Simulation summary

Formula; Symmetry; Method; Result
Gd2OsIrP2O2; P-4m2; r2SCAN meta-GGA; "Gd–O nearest-neighbor distance 2.28 angstrom; Ir–P nearest-neighbor distance 2.34 angstrom; Os–P nearest-neighbor distance 2.34 angstrom"
MgRu2Sb2; I4/mmm, #139; r2SCAN meta-GGA; "Ru–Sb nearest-neighbor distance 2.55 angstrom; Mg–Sb nearest-neighbor distance 3.42 angstrom"